We ran r2SCAN meta-GGA on LiNdGe2 in #62 and found that its energy above hull is 0.0 meV/atom, its states at Fermi level is 0.28 per eV per atom, its unenhanced Sommerfeld coefficient is 2.64 mJ/(mol K²) and its density is 5.96 g/cm³.
When BaCuSe2 in P4/nmm is calculated with r²SCAN+rVV10, the energy above hull is 0.0 meV/atom, the cohesive energy is 4.26 eV/atom, the states at Fermi level is 0.33 per eV per atom, the unenhanced Sommerfeld coefficient is 3.08 mJ/(mol K²) and the density is 5.94 g/cm³.
We ran r²SCAN+rVV10 on AgAu2GeSe4 in I222 and found that its energy above hull is 96 meV/atom, its cohesive energy is 3.29 eV/atom, its states at Fermi level is 0.69 per eV per atom, its unenhanced Sommerfeld coefficient is 12.88 mJ/(mol K²), its density is 7.81 g/cm³ and its formation energy with spin-orbit coupling is -0.074 eV/atom.
When rhombohedral BaTiO3 in #160 (at 15 GPa) is calculated with PET-OMAD-S (machine-learned potential), the lowest optical phonon at the zone centre (negative if imaginary) is 135.7 cm⁻¹, the mean linear thermal expansion coefficient at 300 K is 9.742 10⁻⁶/K, the thermal expansion coefficient across the c axis at 300 K is 9.847 10⁻⁶/K, the thermal expansion coefficient along the c axis at 300 K is 9.531 10⁻⁶/K, the mean Grüneisen parameter at 300 K is 2.450 and the heat capacity at constant pressure at 300 K is 100.75 J/(mol K). Experiment gives BaTiO3 (P4mm) at ambient pressure a linear thermal expansion coefficient of 6.2 10⁻⁶/K (single crystal, along c, 277 to 293 K). Experiment gives BaTiO3 (phase not stated) at ambient pressure a linear thermal expansion coefficient of 10 10⁻⁶/K (273 to 1273 K, mean linear). Experiment gives BaTiO3 (tetragonal perovskite, P4mm) at ambient pressure a Grüneisen parameter of 1 (293 K). Experiment gives BaTiO3 (tetragonal, P4mm) at ambient pressure a linear thermal expansion coefficient of 15.7 10⁻⁶/K (single crystal, in the basal plane, 293 K) and a heat capacity of 102 J/(mol K).
When non-crystalline NiTa is calculated with r2SCAN meta-GGA (remark: a learned potential made the glass; some cells are partly ordered), the states at Fermi level is 0.82 per eV per atom and the bare Sommerfeld coefficient is 2.3 ×10⁻⁴ k_B/K per atom.
We ran r²SCAN+rVV10 on HgIn4Te2Se in #10 and found that its energy above hull is 48 meV/atom, its cohesive energy is 2.72 eV/atom, its states at Fermi level is 0.37 per eV per atom, its unenhanced Sommerfeld coefficient is 7.04 mJ/(mol K²), its density is 7.46 g/cm³ and its formation energy with spin-orbit coupling is -0.347 eV/atom.
We ran r2SCAN meta-GGA on HfCu2Zn in #194 and found that its energy above hull is 9 meV/atom, its cohesive energy is 4.11 eV/atom, its states at Fermi level is 0.46 per eV per atom, its unenhanced Sommerfeld coefficient is 4.36 mJ/(mol K²), its density is 10.43 g/cm³ and its formation energy with spin-orbit coupling is -0.206 eV/atom.
When Y2ScAlC in #123 is calculated with r2SCAN meta-GGA, the energy above hull is 16 meV/atom, the cohesive energy is 5.27 eV/atom, the states at Fermi level is 0.14 per eV per atom, the unenhanced Sommerfeld coefficient is 1.70 mJ/(mol K²) and the density is 4.02 g/cm³.
When Ru5Ni6Co in #71 is calculated with PBEsol+DMFT, the electronic heat capacity coefficient γ is 56.98 mJ/(mol K²).
When NiIr in C2/m is calculated with r2SCAN meta-GGA, the energy above hull is 27 meV/atom, the cohesive energy is 5.88 eV/atom, the states at Fermi level is 1.09 per eV per atom, the unenhanced Sommerfeld coefficient is 5.16 mJ/(mol K²), the density is 16.74 g/cm³ and the formation energy with spin-orbit coupling is -0.007 eV/atom.
We ran r2SCAN meta-GGA on Mg2Pd5 in #15 and found that its energy above hull is 29 meV/atom, its cohesive energy is 3.91 eV/atom, its states at Fermi level is 0.35 per eV per atom, its unenhanced Sommerfeld coefficient is 5.81 mJ/(mol K²) and its density is 9.00 g/cm³.
When HfWTiN3 in #164 is calculated with PBEsol+DMFT, the electronic heat capacity coefficient γ is 6.822 mJ/(mol K²).
We ran r²SCAN+rVV10 on CuInTeS in #9 and found that its vibrational entropy (50 K) is 24.8 J/(mol K), its vibrational entropy (100 K) is 61.2 J/(mol K), its vibrational entropy (200 K) is 116.0 J/(mol K), its vibrational entropy (298 K) is 152.4 J/(mol K), its vibrational entropy (600 K) is 220.0 J/(mol K) and its vibrational entropy (1000 K) is 270.4 J/(mol K).
When TaNi2Te2S in P21/m is calculated with r²SCAN+rVV10, the energy above hull is 50 meV/atom, the cohesive energy is 4.88 eV/atom, the states at Fermi level is 0.51 per eV per atom, the unenhanced Sommerfeld coefficient is 7.20 mJ/(mol K²), the density is 7.66 g/cm³ and the formation energy with spin-orbit coupling is -0.503 eV/atom.
When Y4CICl4 in C2/m is calculated with r²SCAN+rVV10, the energy above hull is 22 meV/atom, the cohesive energy is 5.08 eV/atom, the states at Fermi level is 0.40 per eV per atom, the unenhanced Sommerfeld coefficient is 9.3 mJ/(mol K²), the density is 4.17 g/cm³ and the formation energy with spin-orbit coupling is -1.895 eV/atom.
When Rh in #194 (-1% biaxial strain in the (0001) plane) is calculated with PBEsol+DMFT, the electronic heat capacity coefficient γ is 3.752 mJ/(mol K²). Measurements on unstrained Rh (Fm-3m) find a Sommerfeld coefficient of 4.9 mJ/(mol K²) (from 1.2 to 2.0 K data).